formula; space group; functional; theoretical bandgap energy [eV]
tetragonal Li2CaTiO4; I-42m; DFT-HSE06; 6.25